Calculations on tetragonal MnCaAs (P4/nmm, tetragonal) with rVV10 (remark: without LO-TO splitting) yield a top optical phonon of 252 cm-1.

With r²SCAN, we obtain for rhombohedral Mn₃CoNa₃S₈ (R3̄m) a quadrupole coupling size (Co) of 4.78 MHz, a highest NQR line (Co) of 1.02 MHz, a field gradient Vzz (Mn) of -1.32 ×10²¹ V/m², a field gradient's asymmetry (Mn) of 0.77, a quadrupole coupling size (Mn) of 10.6 MHz and a highest NQR line (Mn) of 2.90 MHz.

With r2SCAN+rVV10, we obtain for Li2TcBr6 (R-3) a field gradient's asymmetry (Br) of 0.03, a quadrupole coupling size (Br) of 226 MHz and a highest NQR line (Br) of 113 MHz.

Calculations on orthorhombic Pt<sub>2</sub>PdCo<sub>3</sub> (Amm2, orthorhombic) with GGA-PBEsol yield a net moment of 1.13 μB/atom.

Calculations on orthorhombic ordered AlP<sub>0.75</sub>Sb<sub>0.25</sub> (Amm2, orthorhombic) (-1.2% uniaxial strain along [100]) with PET-OMAD-S (machine-learned potential) yield a mean lattice thermal conductivity at 300 K of 27.01 W/(m K) and a mean lattice thermal conductivity at 300 K with a single isotope of each element of 27.32 W/(m K).

With r2SCAN with spin–orbit coupling, we obtain for holes in NdRuAsO (P4/nmm) (remark: The undoped crystal's own electrons and holes change the coefficient by 10 μV/K or more up to 10²¹ per cm³ at 300 K, up to 10²¹ at 600 K and up to 10²¹ at 900 K, and the second set's often at heavier doping and lower temperature too. Those values hang on the overlap, and on giving electrons and holes the same relaxation time. r2SCAN can close a real gap. In the DFT code and without spin-orbit coupling, HSE06 gives these bands no gap) a Seebeck coefficient at 900 K (doping 1e+18 per cm³) of 5 μV/K, a Seebeck coefficient at 900 K (doping 1e+19 per cm³) of 5 μV/K, a Seebeck coefficient at 900 K (doping 1e+20 per cm³) of 5 μV/K and a Seebeck coefficient at 900 K (doping 1e+21 per cm³) of 4 μV/K.

Calculations on monoclinic Cr<sub>2</sub>Gd<sub>2</sub>C<sub>3</sub> (C2/m, monoclinic) with r²SCAN yield an energy of formation of -0.28 eV/atom.

With r²SCAN, we obtain for CuGePS (R3m) (at 300 K) a frequency below which heat is carried in 100 nm grains (50%) of 81 cm-1 and a frequency below which heat is carried in 100 nm grains (90%) of 138 cm-1.

With r2SCAN+rVV10, we obtain for the tetragonal zirconia-structured HfO<sub>2</sub>(001)/RuAl(110) interface a spacing of 1.71 Å.

With HSE06 with spin–orbit coupling, we obtain for monoclinic Ga<sub>2</sub>SrBa<sub>2</sub>As<sub>4</sub> (C2/m, monoclinic) a undoped conductivity over relaxation time (300 K) of 0.00059 ×10¹⁸ per Ω m s, a undoped conductivity over relaxation time (600 K) of 0.12 ×10¹⁸ per Ω m s and a undoped conductivity over relaxation time (900 K) of 0.90 ×10¹⁸ per Ω m s.

Calculations on monoclinic C<sub>19</sub>H<sub>19</sub>NO (Cc, monoclinic) with r2SCAN+rVV10 yield a mean electron mass of 2.90 m_e.

Calculations on orthorhombic Ni<sub>4</sub>Sc<sub>3</sub>As<sub>4</sub> (Immm, orthorhombic) with r²SCAN yield an energy of formation of -0.95 eV/atom.